Simulation summary

Compound  Space group  Method  Crystal density [g/cc]  Energy above the convex hull of competing phases [meV atom⁻¹]  Cohesive energy (E_coh) [eV per atom]
monoclinic SrGeP2S6  P21  r2SCAN+rVV10  2.99  32  3.95